Computed values

formula & symmetry & method & result \\
\hline
Ti3MoNi2 & P4/mmm, no. 123 & r²SCAN & unit cell volume (6 atoms) 85.02 Å³ \\
HfZr3O8 & I-42m, no. 121 & GGA-PBE & unit cell volume (24 atoms) 275.2 Å³ \\
SrAg2PbSe4 & I222 & r²SCAN+rVV10 & conventional cell volume (Z = 2) 428.0 Å³ \\
Ba15BiCu8W8O48 & P1, no. 1 & r²SCAN+U & unit cell volume 1086 Å³; number of formula units Z 1; volume per atom 13.58 Å³ \\